Calculated properties

We ran GGA-PBEsol on Ag$_3$AuTeSe (R3) and found that its unit cell volume (hexagonal axes) is 411.1 Å³ and its number of formula units Z is 3.
We ran MACE-MPA-0 (a learned potential that was trained on PBE), at its own relaxed structure and not DFT's on tetragonal iron hemiboride and found that its unit cell volume (Z = 4) is 108.2 Å³.
We ran SevenNet-0 (machine-learned potential) on Sr2HfTiO6 (I4/m) and found that its unit cell volume is 261.5 Å³ and its number of atoms in the cell is 20.
We ran GGA-PBEsol on bcc titanium and found that its unit cell volume (2 atoms) is 33.07 Å³.
When C40 chromium disilicide is calculated with BLYP, the unit cell volume is 112.0 Å³ and the number of atoms in the cell is 9.
When In3AlN2As2 (P3m1) is calculated with GGA-PBEsol, the unit cell volume is 157.3 Å³ and the number of formula units Z is 1.
When LaAu2ZnGa2 (P-3m1) is calculated with HSE06, the unit cell volume (6 atoms) is 121.5 Å³.
When La$_6$CSb$_2$ (Fm-3m) is calculated with GGA-PBEsol, the unit cell volume is 991.0 Å³ and the number of formula units Z is 4.
We ran LAK on Ta$_2$NbN$_3$ (P-6) and found that its unit cell volume (6 atoms) is 70.38 Å³.
When nickel(II) stannate (R-3) is calculated with GGA-PBEsol, the unit cell volume (hexagonal axes, 30 atoms) is 330.2 Å³.
We ran HSE06 on LiBa$_2$CuP$_2$ (P-6m2) and found that its unit cell volume (Z = 1) is 145.4 Å³.
When anti-Ruddlesden–Popper Ba4As2O (I4/mmm) is calculated with MACE-MPA-0 (machine-learned potential), the unit cell volume (14 atoms) is 472.2 Å³.
We ran PET-OMat-S (machine-learned potential) on cobalt diphosphide (Pa-3) and found that its unit cell volume (Z = 4) is 160.0 Å³.
We ran PW91 on GeSi$_7$ (P-43m) and found that its unit cell volume is 166.7 Å³, its number of formula units Z is 1 and its volume per atom is 20.83 Å³.
We ran GGA-PBEsol on SrAuZn (Pnma) and found that its unit cell volume is 274.3 Å³ and its number of formula units Z is 4.
When In$_5$GaP$_6$ (P3m1) is calculated with PET-OMAD-S (machine-learned potential), the unit cell volume (Z = 1) is 294.4 Å³ and the volume per atom is 24.53 Å³.
When RbKCuF4 (Cmcm) is calculated with r²SCAN, the unit cell volume (Z = 4) is 448.3 Å³.
When RbFe$_2$TaS$_4$ (Cm) is calculated with r2SCAN+rVV10, the unit cell volume is 441.4 Å³ and the number of formula units Z is 2.
When HgCdZn$_2$O$_4$ (P3m1) is calculated with PET-OMat-S (machine-learned potential), the unit cell volume is 118.9 Å³ and the number of formula units Z is 1.
When BaSr$_3$Pd (I4mm) is calculated with SCAN+rVV10, the unit cell volume (Z = 2) is 469.5 Å³.
When Se$_4$O$_7$ (P2$_1$) is calculated with r²SCAN, the unit cell volume (22 atoms) is 354.0 Å³.
When Al7PAs5Sb (R3m) is calculated with LDA, the unit cell volume (hexagonal axes, Z = 3) is 957.2 Å³.
When Li4TiSnO6 (C2/m) is calculated with r2SCAN+D3(BJ)-ATM, the unit cell volume is 232.5 Å³ and the number of atoms in the cell is 24.
We ran HISS on CaZr$_2$Ru$_2$ (I4/mmm) and found that its unit cell volume (Z = 2) is 218.9 Å³ and its volume per atom is 21.89 Å³.